When Ti3ZrPb4O12 (I4mm, no. 107) is calculated with DFT (r2SCAN) (remark: signs depend on the cell's orientation), the piezoelectric polarisation per unit strain, e15 is -4.79 C/m2, the piezoelectric polarisation per unit strain, e31 is -1.13 C/m2 and the piezoelectric polarisation per unit strain, e33 is -3.11 C/m2.

We ran r²SCAN and PBEsol+U on Cu2FeSnS4 (I-42m) (remark: signs depend on the cell's orientation) and found that its piezoelectric polarisation per unit strain, e14 is 0.07 C/m2 and its piezoelectric polarisation per unit strain, e36 is 0.10 C/m2.